Computed values

compound	symmetry	case	method	remark	result
ZnCa₂O₃	Immm, No. 71	electrons	r2SCAN with spin–orbit coupling	-	Seebeck coefficient at 900 K and a carrier concentration of 1e+18 cm⁻³ -516 μV/K; Seebeck coefficient at 900 K and a carrier concentration of 1e+19 cm⁻³ -320 μV/K; Seebeck coefficient at 900 K and a carrier concentration of 1e+20 cm⁻³ -142 μV/K
rock salt magnesium monosulfide	-	holes	r2SCAN with spin–orbit coupling	-	Seebeck coefficient at 900 K and a carrier concentration of 1e+18 cm⁻³ 795 μV/K; Seebeck coefficient at 900 K and a carrier concentration of 1e+19 cm⁻³ 597 μV/K; Seebeck coefficient at 900 K and a carrier concentration of 1e+20 cm⁻³ 400 μV/K; Seebeck coefficient at 900 K and a carrier concentration of 1e+21 cm⁻³ 210 μV/K
AgYBaSe₂S	Cmcm, No. 63	holes	HSE06 with spin–orbit coupling	-	Seebeck coefficient at 900 K and a carrier concentration of 1e+18 cm⁻³ 645 μV/K; Seebeck coefficient at 900 K and a carrier concentration of 1e+19 cm⁻³ 448 μV/K; Seebeck coefficient at 900 K and a carrier concentration of 1e+20 cm⁻³ 260 μV/K; Seebeck coefficient at 900 K and a carrier concentration of 1e+21 cm⁻³ 115 μV/K
Li₃B₇O₁₂	P1̄, No. 2	holes	r2SCAN with spin–orbit coupling	The holes are so heavy that they may hop rather than move in bands, which the calculation assumes	Seebeck coefficient at 900 K and a carrier concentration of 1e+18 cm⁻³ 779 μV/K; Seebeck coefficient at 900 K and a carrier concentration of 1e+19 cm⁻³ 580 μV/K; Seebeck coefficient at 900 K and a carrier concentration of 1e+20 cm⁻³ 382 μV/K; Seebeck coefficient at 900 K and a carrier concentration of 1e+21 cm⁻³ 182 μV/K